Simulation summary

- BaHg2Sn2 (space group C2/m): DFT (r2SCAN) density 8.59 g/cm³, energy above competing phases -27 meV/atom, cohesive energy 2.35 eV/atom, states at Fermi level 0.20 per eV per atom